DFT results

| formula | symmetry | theory | remark | formation energy [eV per atom] | measured |
|---|---|---|---|---|---|
| BaCo2RuO5 | Cm | r2SCAN+U | - | -1.69 | - |
| WZrTa<sub>2</sub>Ge<sub>2</sub> | I4mm | LDA | doubtful: it includes the strain energy of another functional's geometry | -0.25 | - |
| Sr<sub>2</sub>AuIn<sub>2</sub> | Amm2 | r2SCAN | - | -0.62 | - |
| CaMg<sub>2</sub>Ga<sub>2</sub>N<sub>4</sub> | Cm | r2SCAN | - | -0.83 | - |
| MnRhAs | P-62m | r2SCAN | - | -0.52 | - |
| AgHg<sub>2</sub>InS<sub>4</sub> | I-42m | BEEF-vdW | - | -0.27 | - |
| Na<sub>4</sub>CuO<sub>3</sub> | Cc | r2SCAN+U | - | -1.30 | - |
| CaRh2P2 | P3221 | r2SCAN | - | -1.10 | - |
| Cs<sub>3</sub>CuCl<sub>5</sub> | Ibam | r2SCAN+rVV10 | - | -1.84 | - |
| Tl<sub>2</sub>Se | P-3m1 | r2SCAN+rVV10 | - | -0.41 | Tl2Se (tetragonal, P4/n): formation enthalpy = -93.3 kJ/mol (298 K) |
| PuAsTe | P4/nmm | SevenNet-l3i5 (machine-learned potential) | doubtful: it relaxed to a cell whose proportions differ from the given one's by over 8% | -1.02 | - |
| Ga2Te2S3 | C2/m | BEEF-vdW | - | -0.35 | - |